| Formula | Space group | Functional | High-frequency dielectric constant ε_∞ | Lattice contribution to the static dielectric constant | Refraction index | n_max − n_min | Reflectance in the transparent region below the gap | Electronic part of the polarisability (α_el) [Å³ per formula unit] |
|---|---|---|---|---|---|---|---|---|
| KS₃ | P2₁/c, No. 14 | r2SCAN and r2SCAN+rVV10 | 4.15 | 2.34 | 2.04 | 0.282 | 0.116 | 13.0 |